Compound & Space group & Method & Mean net atomic charge of Co from Bader analysis [e] & Mean net atomic charge of C from Bader analysis [e] & Mean net atomic charge of N from Bader analysis [e] & Mean net atomic charge of H from Bader analysis [e] & Mean net atomic charge of S from Bader analysis [e] \\
\hline
C₁₆H₂₀CoN₁₄S₂ & P1̄ & r2SCAN+rVV10 & 1.40 & 0.69 & -1.05 & 0.10 & 0.15 \\